{"compound": "Mg2IrCu3", "space_group": "R-3m, no. 166", "method": "DFT-r2SCAN", "plasma energy [eV]": 4.68, "root mean square (RMS) electron velocity on the Fermi surface [×10⁵ m/s]": 5.36, "ρ_0 × λ [×10⁻¹⁶ Ω m²]": 12.4, "plasma frequency along the direction where it is lowest [eV]": 4.31, "largest principal plasma frequency [eV]": 4.86, "figure of merit ρλ along the optimal transport axis [×10⁻¹⁶ Ω m²]": 11.6}
{"compound": "MgSc4Se5", "space_group": "I4/m, no. 87", "method": "DFT-r2SCAN", "plasma energy [eV]": 3.97, "root mean square (RMS) electron velocity on the Fermi surface [×10⁵ m/s]": 4.75, "ρ_0 × λ [×10⁻¹⁶ Ω m²]": 16.1, "plasma frequency along the direction where it is lowest [eV]": 3.44, "largest principal plasma frequency [eV]": 4.86, "figure of merit ρλ along the optimal transport axis [×10⁻¹⁶ Ω m²]": 12.1}
{"compound": "Ba3GaAs", "space_group": "C2/m", "method": "r2SCAN+rVV10", "plasma energy [eV]": 0.94, "root mean square (RMS) electron velocity on the Fermi surface [×10⁵ m/s]": 2.61, "ρ_0 × λ [×10⁻¹⁶ Ω m²]": 151, "plasma frequency along the direction where it is lowest [eV]": 0.61, "largest principal plasma frequency [eV]": 1.11, "figure of merit ρλ along the optimal transport axis [×10⁻¹⁶ Ω m²]": 110}
{"compound": "MgPdPtZn", "space_group": "F-43m, no. 216", "method": "DFT-r2SCAN", "plasma energy [eV]": 6.92, "root mean square (RMS) electron velocity on the Fermi surface [×10⁵ m/s]": 8.86, "ρ_0 × λ [×10⁻¹⁶ Ω m²]": 9.81}
{"compound": "Y2RhZn6", "space_group": "P-3m1", "method": "DFT-r2SCAN", "plasma energy [eV]": 3.92, "root mean square (RMS) electron velocity on the Fermi surface [×10⁵ m/s]": 4.25, "ρ_0 × λ [×10⁻¹⁶ Ω m²]": 15.0, "plasma frequency along the direction where it is lowest [eV]": 3.83, "largest principal plasma frequency [eV]": 4.09, "figure of merit ρλ along the optimal transport axis [×10⁻¹⁶ Ω m²]": 13.1}
{"compound": "Ba3Sr4In4", "space_group": "Immm, no. 71", "method": "DFT-r2SCAN", "plasma energy [eV]": 1.35, "root mean square (RMS) electron velocity on the Fermi surface [×10⁵ m/s]": 1.98, "ρ_0 × λ [×10⁻¹⁶ Ω m²]": 59.7, "plasma frequency along the direction where it is lowest [eV]": 0.94, "largest principal plasma frequency [eV]": 1.56, "figure of merit ρλ along the optimal transport axis [×10⁻¹⁶ Ω m²]": 45.0}
{"compound": "LaPt6Ga4", "space_group": "P-6m2, no. 187", "method": "DFT-r2SCAN", "plasma energy [eV]": 3.85, "root mean square (RMS) electron velocity on the Fermi surface [×10⁵ m/s]": 4.54, "ρ_0 × λ [×10⁻¹⁶ Ω m²]": 16.5, "plasma frequency along the direction where it is lowest [eV]": 3.74, "largest principal plasma frequency [eV]": 4.05, "figure of merit ρλ along the optimal transport axis [×10⁻¹⁶ Ω m²]": 14.0}
{"compound": "Fe5Zn4", "space_group": "I4/mmm, no. 139", "method": "DFT-r2SCAN", "plasma energy [eV]": 5.52, "root mean square (RMS) electron velocity on the Fermi surface [×10⁵ m/s]": 5.19, "ρ_0 × λ [×10⁻¹⁶ Ω m²]": 10.9, "plasma frequency along the direction where it is lowest [eV]": 5.47, "largest principal plasma frequency [eV]": 5.63, "figure of merit ρλ along the optimal transport axis [×10⁻¹⁶ Ω m²]": 9.60}